* TiCl3 [P-1]: r2SCAN+U+rVV10 maximum integrated spin magnetization within an atomic sphere 0.82 μB
* Mn₃P [I-4]: r2SCAN maximum integrated spin magnetization within an atomic sphere 3.41 μB, relative energy of the lowest-lying non-altermagnetic spin structure (lowest altermagnet taken as zero) -18 meV per magnetic atom